CsCl-type SiRu by DFT (PBEsol) → cell volume V 24.62 Å³, number of formula units Z 1, volume per atom 12.31 Å³
LiSc₂AuSn₂ [P-4m2] by r2SCAN+rVV10 → cell volume V (Z = 1) 130.1 Å³
NaNiFeF₇ [Imma] by r2SCAN+U → volume of the conventional unit cell 548.8 Å³, number of formula units Z 4
Zr₁₀Al₃Sb₃ [P-62m] by DFT (PBE) → unit cell volume (16 atoms) 348.4 Å³, volume per atom 21.78 Å³
HfPd₆Au [P4/mmm] by DFT (r2SCAN) → cell volume V 125.5 Å³, number of formula units Z 1
MgAuN [F-43m] by LAK → conventional cell volume (Z = 4) 175.9 Å³
B2 LiMg by revPBE → unit cell volume (Z = 1) 41.79 Å³
Ba₂Hf₂As₃Br₃ [P-6m2] by DFT (PBEsol) → conventional cell volume (Z = 1) 270.7 Å³
FePTe [P21/c] by HSEsol → volume of the conventional unit cell 189.6 Å³, number of formula units Z 4
In₂AlAs₂Sb [Imm2] by DFT (PBE) → unit cell volume 356.0 Å³, number of formula units Z 2
Hf₃O₄ [P-6m2] by DFT (r2SCAN) → unit cell volume 110.2 Å³, number of formula units Z 1
ThTiN₂ [Pnma] by DFT (r2SCAN) → unit cell volume (Z = 4) 213.6 Å³
NaFeN [P4/nmm] by DFT (r2SCAN) → cell volume 71.58 Å³, number of atoms in the cell 6
InSbO3 [Pna21] by r2SCAN+rVV10 → cell volume V 1152 Å³, number of formula units Z 16
LiLaLuBiO6 [P21] by DFT (r2SCAN) → conventional cell volume (20 atoms) 264.4 Å³
AgCuCdGeSe₂S₂ [C2] by SOGGA → conventional cell volume (Z = 2) 353.4 Å³, volume per atom 22.09 Å³